crystal & symmetry & theory & result \\
\hline
C6 Cr1 Si2 W3 & P3m1, trigonal & DFT-HSE06 & cell volume 140.7 Å³; number of atoms in the cell 12 \\
orthorhombic silicon disulfide & Ibam, orthorhombic & r²SCAN+D3(BJ) & unit cell volume (12 atoms) 289.7 Å³ \\
Co2 Pd13 Zr5 & P4/m, tetragonal & DFT-r2SCAN & conventional cell volume (Z = 1) 312.0 Å³ \\
Cl9 I5 Mo2 Zr2 & P1, triclinic & r²SCAN+U & conventional cell volume 643.7 Å³; number of atoms in the cell 18 \\
BaSrTiRuO6 & F-43m & AM05 & conventional cell volume 489.2 Å³; number of formula units Z 4; volume per atom 12.23 Å³ \\
UO$_2$(OH)$_2$·H$_2$O & Ima2, orthorhombic & r²SCAN+rVV10 & unit-cell volume (Z = 4) 409.6 Å³; volume per atom 10.24 Å³ \\
Al2 Ga4 N3 P1 Sb2 & Pm, monoclinic & MACE-MPA-0 (machine-learned potential) & unit cell volume (Z = 1) 232.2 Å³ \\
Br1 Cl1 O2 Sr2 Zn1 & I4mm, tetragonal & SevenNet-l3i5+D3(BJ) (machine-learned potential) & cell volume 264.5 Å³; number of atoms in the cell 14 \\
Ga3SeS2 & P-1 & HSE06+D3(BJ) & cell volume V (Z = 2) 262.2 Å³ \\
Lu1 O2 & C2/m, monoclinic & DFT (LDA) & volume of the unit cell (12 atoms) 139.3 Å³ \\
titanium dioxide & I4/mmm, tetragonal & DFT-PBEsol & unit cell volume (Z = 8) 597.9 Å³ \\
Tl3SbS3 & R3m & SevenNet-0 (machine-learned potential) & cell volume V (hexagonal axes) 632.2 Å³; number of atoms in the cell 21; volume per atom 30.10 Å³ \\